Calculated properties

Formula, Space group, Method, Remark, Result
trigonal Cu6HfZr2As6, P-31m, PBEsol, -, volume of the conventional unit cell (15 atoms) 251.0 Å³
monoclinic tungsten dioxide, -, r²SCAN+U, -, volume of the conventional unit cell (12 atoms) 137.0 Å³
cubic NaLi2YH6, Fm-3m, PBE, -, volume of the conventional unit cell 354.0 Å³; number of atoms in the cell 40; volume per atom 8.850 Å³
tetragonal Au (gold), I4/mmm, RPBE, doubtful: it relaxed to a cell whose proportions differ from the given one's by over 8%, volume of the conventional unit cell (2 atoms) 37.48 Å³; volume per atom 18.74 Å³
tetragonal Sr2SeS, P4/mmm, OFR2, -, volume of the conventional unit cell 113.3 Å³; number of formula units Z 1; volume per atom 28.32 Å³
orthorhombic RbKMg2BiSb, Imm2, mBEEF, -, volume of the conventional unit cell 821.7 Å³; number of atoms in the cell 24
trigonal TaV2SiC4, P3m1, mBEEF, -, volume of the conventional unit cell 93.84 Å³; number of atoms in the cell 8
tetragonal BaCaTe4, P4/nbm, r²SCAN+rVV10, -, volume of the conventional unit cell 415.2 Å³; number of formula units Z 2; volume per atom 34.60 Å³
LiLa2AgO2Te2, P-4m2, PBEsol, -, volume of the conventional unit cell (Z = 1) 168.7 Å³
tetragonal Cd6S3Se2Te, P4/mmm, PBE, -, volume of the conventional unit cell 278.4 Å³; number of formula units Z 1
L12 ZnPt3, Pm-3m, PET-OMat-S (machine-learned potential), -, volume of the conventional unit cell 60.58 Å³; number of formula units Z 1
monoclinic Y6Ge2SbS3, C2/m, r2SCAN, -, volume of the conventional unit cell 583.4 Å³; number of formula units Z 2; volume per atom 24.31 Å³
rhombohedral TaW4, R-3m, EAM (force field), -, volume of the conventional unit cell (hexagonal axes) 243.1 Å³; number of atoms in the cell 15
orthorhombic Ru4CoNi3, Imm2, PET-OMat-S (machine-learned potential), -, volume of the conventional unit cell 198.8 Å³; number of atoms in the cell 16
orthorhombic MnCrTe2, Pmma, PBE, -, volume of the conventional unit cell 184.5 Å³; number of atoms in the cell 8
monoclinic K2Si2O5 (potassium disilicate), Cc, rev-vdW-DF2, -, volume of the conventional unit cell (Z = 12) 1652 Å³
orthorhombic BaSrPt2Ge6, Amm2, HSE06, -, volume of the conventional unit cell 420.5 Å³; number of formula units Z 2
trigonal W3TaSi2C6, P3m1, LDA, -, volume of the conventional unit cell (12 atoms) 141.8 Å³
tetragonal NdInTe4, P4/nbm, r²SCAN+rVV10, -, volume of the conventional unit cell 400.2 Å³; number of atoms in the cell 12
tetragonal Rb2CaCrCl6, I4/mmm, r²SCAN+U+rVV10, -, volume of the conventional unit cell 550.4 Å³; number of formula units Z 2
cesium silver indium chloride double perovskite, -, HSE06, -, volume of the conventional unit cell (40 atoms) 1193 Å³; volume per atom 29.81 Å³
SnGe, P63mc, PBEsol, -, volume of the conventional unit cell 114.1 Å³; number of atoms in the cell 4; volume per atom 28.54 Å³
VMoGe4, C2/m, r2SCAN, -, volume of the conventional unit cell 177.2 Å³; number of formula units Z 2
triclinic CaHgAs, P-1, PBEsol, -, volume of the conventional unit cell 149.3 Å³; number of atoms in the cell 6
rhombohedral Cd4Te3Se, R3m, r²SCAN+rVV10, -, "volume of the conventional unit cell (hexagonal axes, 24 atoms) 791.5 Å³"
orthorhombic Cd2SiO4 (cadmium orthosilicate), Pbam, SevenNet-0 (machine-learned potential), -, volume of the conventional unit cell 156.8 Å³; number of atoms in the cell 14
rock salt scandium monosulfide, Fm-3m, LDA, -, volume of the conventional unit cell 132.4 Å³; number of atoms in the cell 8
cubic SrTiO3, Pm-3m, PBE, -, volume of the conventional unit cell 61.22 Å³; number of formula units Z 1
monoclinic CsPrSiTe4, P21/m, r²SCAN+rVV10, -, volume of the conventional unit cell 526.8 Å³; number of formula units Z 2
tetragonal SrHfO3 (strontium hafnate), P4/mbm, SevenNet-0 (machine-learned potential), -, volume of the conventional unit cell 139.6 Å³; number of atoms in the cell 10
rhombohedral Sr3ScRhO6, R-3c, r2SCAN, -, volume of the conventional unit cell (hexagonal axes) 895.6 Å³; number of formula units Z 6
cubic PtCu2, Fm-3m, MACE-MPA-0 (machine-learned potential), -, volume of the conventional unit cell (12 atoms) 199.6 Å³